Computed values

We ran r2SCAN+U on tetragonal Na₂SrPuF₈ [I-4m2, No. 119] and found that its size of the spin moment per plutonium atom with spin-orbit interaction included is 3.44 μB and its total spin magnetization with SOC is 3.85 μB per formula unit.

When monoclinic BaLaBS₄ [P2₁/m, No. 11] is calculated with r2SCAN meta-GGA, the Fröhlich coupling constant α for electrons is 3.09, the electron polaron binding energy E_p is 77 meV, the e⁻ polaron eff. mass is 1.8 m0, the Frohlich coupling strength for holes is 3.39, the h⁺ polaron binding energy is 89 meV and the ⟨ħω_LO⟩ is 24 meV.

When monoclinic BaSeO₃ (barium selenite) [P2₁/c, No. 14] is calculated with r2SCAN meta-GGA, the m_n* at 9° to the bc-plane normal is 0.51 m0, the m_e*[010] is 1.8 m0 and the electron effective mass at 9° from the c axis is 3.1 m0.

We ran r2SCAN meta-GGA on tetragonal ordered RuSn₀.₅Ge₀.₅ [P4/mmm, No. 123] and found that its K_0 is 210 GPa.

We ran r2SCAN+U on Cu2TaNb3O11 [C2/c] and found that its theoretical smallest direct band-gap energy E_g,dir is 1.75 eV.

We ran r2SCAN meta-GGA on orthorhombic Hf₈NiIr₃ [C222, No. 21] and found that its bare plasma frequency ω_pl is 2.47 eV, its Fermi-surface rms average of v_F is 2.16 ×10⁵ m/s, its λ × ρ_0 is 20.1 ×10⁻¹⁶ Ω m², its plasma frequency along the direction where it is lowest is 2.44 eV, its largest principal value of ω_p is 2.53 eV and its ρλ product along the best axis is 18.4 ×10⁻¹⁶ Ω m².

When orthorhombic Sr₂Bi₂O₅ [Ima2, No. 46] is calculated with r2SCAN meta-GGA, the E_hull is 121 meV per atom, the cohesive energy is 4.49 eV/atom, the crystal density is 6.95 g/cm3 and the E_form (SOC) is -1.922 eV/atom. In experiments on Sr2Bi2O5 (phase not stated), the density is 6.628 g/cm³ (from XRD lattice parameters).

When monoclinic Ba₂PbNpO₆ [C2/m, No. 12] is calculated with r2SCAN meta-GGA, the mean atomic volume is 17.4 Å³ per atom.

When Pa(110)/LaBO₃(011) is calculated with r2SCAN+rVV10 (remark: this method failed a lab check: work of separation), the separation work is 0.911 J/m^2.

When rhombohedral Au₂BiSb₃ [R-3, No. 148] is calculated with r2SCAN+rVV10, the Im ε_inter at ħω = 3 eV is 18 and the Im ε_inter at ħω = 5 eV is 5.0.

When monoclinic CsLiCeBr₅ [C2/c, No. 15] is calculated with r2SCAN+U, the n(Cs 5p) per atom summed over filled states is 6.0, the centre of gravity of the occupied Cs 5p states with respect to the top of the valence band is -7.51 eV, the n(Ce 5d) per atom summed over filled states is 1.6, the n(Ce 4f) per atom summed over filled states is 1.2, the centre of gravity of the occupied Ce 4f states with respect to the top of the valence band is -0.13 eV and the n(Br 4p) per atom summed over filled states is 5.5.

We ran r2SCAN meta-GGA on hexagonal Ta₂GaB [P6₃/mmc, No. 194] (remark: metallic, and in good metals electrons carry most of the heat) and found that its electronic thermal conductivity from the Wiedemann–Franz law at 300 K is 50 W/(m·K), its bulk-to-shear modulus ratio is 1.57, its longitudinal elastic wave velocity (v_l) is 5.29 km/s, its S-wave velocity V_S is 3.10 km/s, its average sound velocity is 3.44 km/s, its Debye characteristic temperature is 417 K and its amorphous limit of the lattice thermal conductivity is 1.1 W/(m·K).

When monoclinic Sb₂OS₂ (antimony oxysulfide) [C2/m, No. 12] is calculated with r2SCAN+rVV10 shifted to the HSE06 gap, the theoretical excess of the optical onset over the energy gap is 0.06 eV, the direct absorption edge (α = 10 μm⁻¹) is 2.88 eV, the α_dir(589 nm) is 0.87 per μm and the ideal solar conversion efficiency of a 0.5 micron thick PV cell without phonon-assisted absorption is 19.9 %.

When monoclinic Ba₃PaV₂O₉ [Cm, No. 8] is calculated with HSE06 hybrid DFT, the theoretical energy band gap is 2.03 eV.

When triclinic CaWON₂ [P1, No. 1] is calculated with r2SCAN meta-GGA, the elastic tensor component C44 is 81.1 GPa, the elastic tensor component C55 is 76.7 GPa, the elastic tensor component C66 is 99.3 GPa, the elastic tensor component C14 is -6.7 GPa, the elastic tensor component C15 is -19.8 GPa and the elastic tensor component C16 is -5.0 GPa.

We ran r2SCAN meta-GGA on cubic NbRhZn₂ [F-43m, No. 216] and found that its K_0 is 180 GPa.